[r2SCAN+U] CoGaAlO4 (space group P4122): electron effective mass = 0.40 mₑ
[HSE06 + SOC] interface of Ga0.75In0.25N with Al0.9375In0.0625N grown on GaN(0001) (remark: this method failed a lab check: barrier for holes): ΔEv (Ga0.75In0.25N relative to Al0.9375In0.0625N) = 0.781 eV